LDA (VWN) predicts that Cs2RbAgF4 [Immm] (remark: doubtful: it includes the strain energy of another functional's geometry) has an energy of mixing from Cs3AgF4 and Rb3AgF4 in the Immm structure of 16.46 meV/atom.